DFT results

Calculations on Li2RbSbS4 (I-42m) with r²SCAN+rVV10 yield an energy above hull (E_hull) of 4 meV atom⁻¹, a cohesive energy per atom of 3.41 eV per atom, a density ρ of 2.95 g cm⁻³ and a formation enthalpy with spin-orbit coupling of -1.014 eV per atom.
With r²SCAN+U, we obtain for VMgF5 (C2/c) an effective mass of electrons of 31.00 m_e.
Calculations on Ga2Pt3Pd3 (Pmmm) with DFT (r2SCAN) yield a ρλ along the worst axis of 10.1 ×10⁻¹⁶ Ω m².
With LAK, we obtain for Mg2CaBN3 (P63/mmc) a volume per atom of 14.6 Å³ per atom.
Calculations on the point defect Lu(V) (12-fold site) in V5Se4 (I4/m) (1 in 15) with MS1 (remark: doubtful: it includes the strain energy of another functional's geometry) yield a substitutional energy of 1.21 eV.
Calculations on LaBaF5 (C2/c) with DFT (r2SCAN) yield a La quadrupolar coupling magnitude of 54.7 MHz and a La NQR frequency ν_NQR (highest line) of 11.7 MHz.
With r²SCAN with HSE06 band edges, we obtain for the point defect Vac(Ti) in Ti2Tb2O5S2 (I4/mmm) a no. of unpaired electrons for defect charge -3 of 1 and a no. of unpaired electrons for defect charge -4 of 0.00.
Calculations on SnCoRh2 (I4/mmm) with r²SCAN + spin-orbit coupling yield a mL(Co) with spins along the c direction of 0.103 Bohr magnetons and a Co orbital moment for magnetization along the a axis of 0.098 Bohr magnetons.